Simulation summary

According to r²SCAN shifted to the HSE06 gap, F5 Tl1 Zn2 (Cmcm, no. 63) has a real part of the refractive index for E ∥ a at 589 nm of 1.71, a refractive index along the b axis at 589 nm of 1.73 and a refractive index along the c axis at 589 nm of 1.73.

According to DFT-r2SCAN, Dy3Cu3Sb4 (I-43d) has a formation energy from the elements of -0.8 eV per atom.

At the DFT-r2SCAN level, Zr2SeS2 (C2/c) shows a g(EF) of 0.48 per eV per atom.

At the rVV10 level, Se6 Ti1 V2 (C2/m, no. 12) shows a K0 of 36 GPa.

At the DFT-r2SCAN level, Al2 B1 N3 (Cc, no. 9) (+2% biaxial strain in the (100) plane, other dimensions held) shows a minimum optical phonon frequency ω_min at the Γ point (imaginary modes negative) of 257.8 1/cm, an average ε∞ of 4.543 and an orientationally averaged refractive index in the long-wavelength limit of 2.131.

At the DFT-r2SCAN level, Ir2 La3 Pt2 Si4 (Immm, no. 71) shows a g(EF) of 0.60 per eV per atom.

According to DFT-r2SCAN, Cu1 Si1 Tb1 (P6_3/mmc, no. 194) (remark: metallic, and in good metals electrons carry most of the heat) has a bulk/shear modulus ratio of 1.67, a longitudinal wave speed cL of 4.96 km s⁻¹, a transverse wave speed cT of 2.86 km s⁻¹, an average speed of sound of 3.18 km s⁻¹, a Debye temperature (ΘD) of 357 K and a κph,min of 0.85 W/mK.

At the DFT-HSE06 level, Al5 Co2 Ga1 Ti4 (I4/mmm, no. 139) shows a volume per atom of 14 A^3/atom.

According to r²SCAN+SOC, Pd1 Ti5 (Cmmm, no. 65) has a formation energy from the elements of -0.2 eV per atom.

According to DFT-HSE06, Hf1 Ni2 Si2 (I4/mmm, no. 139) (on the lattice of TiNi2Si2) has a minimum optical phonon frequency ω_min at the Γ point (imaginary modes negative) of 154.2 1/cm.

At the r²SCAN+rVV10 level, hexagonal Ti2AlC(0001) with a B35 CoSn(0001) overlayer shows an ideal work of separation (W_sep) of 4.98 J/m^2, a shortest nearest-neighbor distance across the interface of 2.33 Å and a V_CPD of -0.07 eV.

According to r²SCAN+D3(BJ), S4 Se6 Sn3 Ti2 (P3m1, no. 156) has a formation energy from the elements of -0.8 eV per atom.

According to DFT-r2SCAN, a Mn2 S4 Zn1(3 1 1) slab (Fd-3m, no. 227) has an E_surf of 0.6 J/m^2.

At the DFT-HSE06 level, Cl1 F1 O2 S1 (Pca2_1, no. 29) shows a calculated min. direct gap of 6.76 eV and a calculated band-gap energy (incl. SOC) of 6.74 eV.

At the DFT-r2SCAN level, an Al5 As3 Se3(1 2 1) slab (Pmm2, no. 25) shows an E_surf of 0.8 J/m^2.

At the DFT-r2SCAN level, YPdZn (Cmcm) shows an interband ε2 at 3 eV of 6.3 and an interband ε2 at 5 eV of 6.8.

As measured, ZnTe (F-43m) has a static permittivity of 9.7. At the r²SCAN+rVV10 level, wurtzite ZnTe (P63mc) shows a static εr of 10.

At the PBEsol+DMFT level, Au1 Hf1 Mn1 (I4mm, no. 107) (remark: not the ground state) shows a maximum PM-phase persistent d-shell moment of 2.974 μ_B and a largest instantaneous d-shell magnetic moment of 3.260 μ_B.

According to r²SCAN + SOC, Ac1 Mn1 O1 Te2 (C2/m, no. 12) has a MCA constant of 3.82 MJ/m³, a magnetic anisotropy energy (MAE) of 2.9 meV per magnetic atom, a magnetic anisotropy field HK of 24 T, a magnetic hardness parameter √(K/(μ₀M_s²)) of 5.52, a theoretical (BH)_max of 31 kJ/m³ and a spin part of the magnetisation of 0.40 T.

According to DFT-r2SCAN, C1 Mn2 Pr1 Si2 (P4/mmm, no. 123) has an elastic shear modulus of 93.7 GPa and an E-modulus of 223 GPa.

According to DFT-r2SCAN, Ba3 O8 Ta2 (R-3m, no. 166) (remark: doubtful) has a harmonic average of the effective mass of holes over crystal directions of 3.488 m_0.

At the r²SCAN+U+rVV10 level, Br5 Cs1 K2 Mn1 (I4/mcm, no. 140) shows an energy above the ground-state hull of 23 meV/atom and a calculated density of 3.67 g/cc.

According to BEEF-vdW against the same mixture relaxed again, O4 Y2 (C2/m, no. 12) (compare: mixture) has a BEEF-vdW decomposition energy ΔEd (compound minus competing-phase mixture) of 32 meV/atom.

At the DFT-HSE06 level, fluorine substituting for sulfur in S3 Si1 Tl2 (P-1, no. 2) (site 2i at 0.3 0.75 0.6) shows a (+/-) transition level above the valence band of 2.28 eV and a (+/-) transition level below the conduction band of 0.36 eV.